First-principles data

SnSiF6 (C2/c) by DFT (r2SCAN) -> ΔE(VB1–VB2) 0.00 eV
Cs4PbMg3F12 (R-3m) by DFT (r2SCAN) -> ΔE(VB1–VB2) 1.16 eV
C14H14ClNO6 (P-1) by r2SCAN+rVV10 -> ΔE(VB1–VB2) 0.14 eV
RhNbO4 (I4_1md) by DFT (r2SCAN) -> ΔE(VB1–VB2) 0.48 eV
BaSr3S4 (P4/mmm) by r2SCAN+rVV10 -> ΔE(VB1–VB2) 0.00 eV
C30H44S4 (P-1) by r2SCAN+rVV10 -> ΔE(VB1–VB2) 0.34 eV
RbTl2AuO2 (Pnnm) by r2SCAN+rVV10 -> ΔE(VB1–VB2) 0.00 eV
NaSb3F10 (P6_3) by DFT (r2SCAN) -> ΔE(VB1–VB2) 0.00 eV
NaGa3Te5 (R32) by r2SCAN+rVV10 -> ΔE(VB1–VB2) 0.04 eV
C5H5F5O2Zn (P-1) by r2SCAN+rVV10 -> ΔE(VB1–VB2) 0.01 eV
ScPaGeO6 (P-31c) by DFT (r2SCAN) -> ΔE(VB1–VB2) 0.24 eV
SrLaMgTaO6 (F-43m) by DFT (r2SCAN) -> ΔE(VB1–VB2) 0.00 eV
C15H8ClNO2 (P-1) by r2SCAN+rVV10 -> ΔE(VB1–VB2) 0.06 eV
C14H18ClNO2 (P-1) by r2SCAN+rVV10 -> ΔE(VB1–VB2) 0.02 eV
Fr5O6At (C2/m) by r2SCAN+rVV10 -> ΔE(VB1–VB2) 0.00 eV
open-framework Si (Si24) by DFT (r2SCAN) -> ΔE(VB1–VB2) 0.07 eV
RaPtO3 (P6_3mc) by DFT (r2SCAN) -> ΔE(VB1–VB2) 0.00 eV
Cs2PoBr4Cl2 (I4/mmm) by r2SCAN+rVV10 -> ΔE(VB1–VB2) 0.42 eV
Tutton salt Tl2Mg(SeO4)2·6H2O by DFT (r2SCAN) -> ΔE(VB1–VB2) 0.00 eV
C8H7ClO2S (P2_1/c) by r2SCAN+rVV10 -> ΔE(VB1–VB2) 0.00 eV
VO2F (P1) by DFT (r2SCAN) -> ΔE(VB1–VB2) 0.24 eV
Bi2GeO5 (Pnma) by DFT (r2SCAN) -> ΔE(VB1–VB2) 0.00 eV
Rb3AuSe2 (R-3c) by r2SCAN+rVV10 -> ΔE(VB1–VB2) 0.00 eV
RbLa2CuS4 (Cmcm) by r2SCAN+rVV10 -> ΔE(VB1–VB2) 0.00 eV
NaCN2H (Pbcm) by DFT (r2SCAN) -> ΔE(VB1–VB2) 0.00 eV
cubic perovskite BaCeO3 by DFT (r2SCAN) -> ΔE(VB1–VB2) 0.00 eV
SrPdF6 (R-3m) by DFT (r2SCAN) -> ΔE(VB1–VB2) 0.08 eV
TlTm(SO4)2 (C2/m) by DFT (r2SCAN) -> ΔE(VB1–VB2) 0.01 eV
K2C3O5N4 (P2_1/c) by DFT (r2SCAN) -> ΔE(VB1–VB2) 0.00 eV
NaTl2Rh3F12 (R-3m) by DFT (r2SCAN) -> ΔE(VB1–VB2) 0.00 eV
Ca2CuZn2P3 (P6_3/mmc) by DFT (r2SCAN) -> ΔE(VB1–VB2) 0.00 eV
Bi2ZnTiO6 (I4mm) by DFT (r2SCAN) -> ΔE(VB1–VB2) 0.00 eV